CdZn3Se4 in P-4m2 was studied in r2SCAN+rVV10, where its mean Bader charge (Cd) equals 0.80 e, its mean Bader charge (Zn) equals 0.83 e and its mean Bader charge (Se) equals -0.82 e.

Within DFT (r2SCAN), TlAgCu2F8 (thallium silver copper fluoride) in I422, no. 97 is found to have a nearest neighbours (Cu–F) of 1.89 Å, a nearest neighbours (Tl–F) of 2.28 Å and a nearest neighbours (Ag–F) of 2.48 Å.

Within r2SCAN with HSE06 band edges, a missing N atom (v(N)) in In2AlN3 (indium aluminum nitride) in Cmc2_1, no. 36 (8b (0.15, 0.18, 0.6), μi set by the competing phases the host would decompose into) is found to have a formation energy with Fermi level at valence band top (charge +3) of -0.76 eV, a formation energy with Fermi level at valence band top (charge +2) of -0.42 eV, a formation energy with Fermi level at valence band top (charge +1) of 0.02 eV and a formation energy with Fermi level at valence band top (charge 0) of 2.06 eV.

N substituting for O (N(O)) in Zn2WO4 (zinc tungsten oxide) in C2/c, no. 15 (Wyckoff position 8f (0.15, 0.29, 0.68)) was studied in r2SCAN with HSE06 band edges, where its transition level above valence band (0/-1) equals 0.02 eV.

Within r2SCAN+rVV10, C14H12Br2CoO6 in C2/c, no. 15 is found to have an energy above hull of 250 meV/atom, a cohesive energy of 4.96 eV/atom and a density of 2.19 g/cm³.

HoTl (111) on an Au (111) substrate was studied in r2SCAN+rVV10, where its work of separation equals 3.07 J/m², its shortest distance across equals 2.73 Å and its contact potential equals -2.29 eV.

Within r2SCAN+rVV10, Hg3ZnCl8 in R-3m is found to have a distance to the next valence band of 0.00 eV.

Within DFT (r2SCAN), NbNiAuAl intermetallic in P4mm, no. 99 is found to have a mean Bader charge (Nb) of 0.95 e, a mean Bader charge (Ni) of -1.51 e, a mean Bader charge (Au) of -1.27 e and a mean Bader charge (Al) of 1.83 e.

Sr6CuAg3 in P21/m was studied in DFT (r2SCAN), where its volume equals 36.6 Å³ per atom.

Within r2SCAN+rVV10, cadmium selenide in P4_2/mnm, no. 136 is found to have a nearest neighbours (Cd–Se) of 2.62 Å.

Within DFT (r2SCAN), MgTeO4 in P2_1/c, no. 14 (temp. 600 K) is found to have a lattice thermal conductivity (a) of 6.3 W/(m K), a lattice thermal conductivity (b) of 8.1 W/(m K) and a lattice thermal conductivity (c) of 11 W/(m K).

BaGdCuTeSe2 in Cmcm, no. 63 was studied in r2SCAN+rVV10, where its energy above hull equals 31 meV/atom, its cohesive energy equals 4.78 eV/atom, its density equals 6.27 g/cm³ and its formation energy with spin-orbit coupling equals -1.679 eV/atom.

Within r2SCAN+rVV10, amorphous Sn51Ga49 oxide (remark: a learned potential made the glass) is found to have a mean Born charge (Ga) of 3.07 e, a mean Born charge (O) of -2.04 e and a mean Born charge (Sn) of 4.09 e.

Within DFT (r2SCAN), LaAg8In3 in P3m1 is found to have an electrons per atom (filled shells, In 5s) of 1.4, a band centre from the Fermi level (filled shells, In 5s) of -5.07 eV, an electrons per atom (filled shells, In 5p) of 2.3 and a band centre from the Fermi level (filled shells, In 5p) of -2.83 eV.

Sc4GaAsSe2 in P2/m, no. 10 was studied in DFT (r2SCAN), where its volume equals 20.7 Å³ per atom.

Sm2Cu2Tl intermetallic in Cmmm, no. 65 was studied in DFT (r2SCAN), where its bulk modulus equals 68 GPa.

NbGe2 on SiGe(110) was studied in r2SCAN with HSE06 band edges, where its electron barrier equals 0.66 eV and its hole barrier equals 0.38 eV.

CaLaB5O10 in P21/c was studied in DFT (r2SCAN), where its energy above hull equals 0.0 meV/atom, its cohesive energy equals 6.82 eV/atom and its density equals 3.86 g/cm³.

LaPdAuAl2 intermetallic in P4/nmm, no. 129 was studied in DFT (r2SCAN), where its states at the Fermi level per eV per atom of its element (La 5d) equals 0.95, its states at the Fermi level per eV per atom of its element (La 4f) equals 0.075, its states at the Fermi level per eV per atom of its element (Pd 4d) equals 0.25, its states at the Fermi level per eV per atom of its element (Au 5d) equals 0.081 and its states at the Fermi level per eV per atom of its element (Al 3p) equals 0.54.

Pt2NiSi3 (platinum nickel silicide) in R3m, no. 160 was studied in RPA@r2SCAN, where its formation energy equals -0.36 eV per atom.

copper(II) molybdate in P-1, no. 2 was studied in DFT (r2SCAN), where its hole mass (at 27° from b) equals 2.3 m_e, its hole mass (at 44° from the normal to the ab plane) equals 5.8 m_e and its hole mass (at 44° from c) equals 22 m_e.

Ge on P's site in MgP4 in P21/c (site 4e at 0.4 0.61 0.1) was studied in r2SCAN with HSE06 band edges, where its transition level above valence band (0/-1) equals 0.08 eV and its transition level below conduction band (0/-1) equals 1.12 eV.

The (210) surface of half-Heusler MgCuSb in F-43m was studied in DFT (r2SCAN), where its surface energy equals 0.88 J/m².

Within HSE06 with spin–orbit coupling, Ge/Si0.75Ge0.25 on Si0.5Ge0.5(001) is found to have an electron barrier from the first layer into the second of -0.476 eV, a hole barrier from the first layer into the second of 0.665 eV, a calculated first layer's gap of 0.681 eV and a calculated second layer's gap of 0.869 eV.